Calculated properties

According to r2SCAN, Hf3Si2 [No. 127] has a bulk modulus of 150 GPa.

According to PET-OMAD-S (machine-learned potential), AgScSeS [No. 160] has a shear modulus (Hill average) of 11.49 GPa, a Young's modulus (Hill average) of 32.86 GPa, an elastic constant C11 of 127.5 GPa, an elastic constant C12 of 52.62 GPa, an elastic constant C13 of 64.32 GPa and an elastic constant C33 of 96.67 GPa.